Simulation summary

We ran GGA-PBEsol on Co5Pt2Cu in P3m1 and found that its conventional cell volume (8 atoms) is 95.93 Å³.